Computed values

We ran SevenNet-0 (machine-learned potential) on FeGe2 [P4_2/mnm] and found that its unit cell volume is 100.4 Å³ and its number of atoms in the cell is 6.